Computed values

We ran r²SCAN on RhNi (No. 166) (remark: another spin order may be lower) and found that its net magnetic moment is 1.54 μB per formula unit.
We ran r2SCAN+rVV10 on delafossite LuAgO2 (R-3m) and found that its total magnetic moment is 0.00 μB/formula unit.
When Mn<sub>3</sub>Ga (No. 221) is calculated with GGA-PBEsol (remark: other calculations of this phase find no net moment), the magnetic moment is 4.28 μB per formula unit.
We ran r²SCAN on Ti<sub>6</sub>SnTe<sub>2</sub> (No. 189) (remark: another spin order may be lower) and found that its total magnetization is 1.7 μB per formula unit.
When LuCo<sub>3</sub>P<sub>2</sub> (No. 191) is calculated with GGA-PBE, the net magnetic moment is 0.29 μB/formula unit.
We ran r²SCAN on LiAsTeO6 (P-31c) and found that its magnetic moment is 0.00 μB per formula unit.
We ran AM05 on CoAl<sub>2</sub> (No. 164) and found that its total magnetic moment is 0.34 μB/formula unit.
We ran r²SCAN on Zr<sub>5</sub>Ge<sub>4</sub> (No. 14) and found that its total magnetization is 0.00 μB per formula unit.